{"compound": "FrCsAgTlCl₆", "space_group": "No. 216", "method": "PBEsol+SOC", "unit cell volume (40 atoms) [Å³]": 1154}